Calculated properties

HSE06 run on cesium rubidium platinum telluride Cs5RbPtTe2 (Pm) finished: theoretical smallest direct band-gap energy E_g,dir = 2.84 eV
HSE06 run on ErHBr2 (R3m) (remark: 4f levels left out) finished: theoretical smallest direct band-gap energy E_g,dir = 4.70 eV
HSE06 run on Cs2TlCeSe4 (P2/m) finished: theoretical smallest direct band-gap energy E_g,dir = 0.66 eV
r2SCAN+rVV10 run on C16H18N2 (P-1) finished: theoretical smallest direct band-gap energy E_g,dir = 2.12 eV
r2SCAN+U run on K3Ni2F7 (I4/mmm) finished: theoretical smallest direct band-gap energy E_g,dir = 5.23 eV
HSE06 run on Ruddlesden–Popper NaPrTiO4 (remark: 4f levels left out) finished: theoretical smallest direct band-gap energy E_g,dir = 4.36 eV
HSE06 run on cesium thallium yttrium sulfide CsTlY2S4 (P-6m2) finished: theoretical smallest direct band-gap energy E_g,dir = 3.47 eV, theoretical E_g^SOC = 2.44 eV, theoretical SOC-corrected minimum direct gap = 3.44 eV
HSE06 run on Cu6GaO8Br (Fm-3m) finished: theoretical smallest direct band-gap energy E_g,dir = 0.59 eV